1. CoAlF6 (space group R-3), on the lattice of IrAlF6: PBEsol+DMFT largest lasting moment of a d shell in the paramagnet 3.823 μB, largest instantaneous moment of a d shell 3.844 μB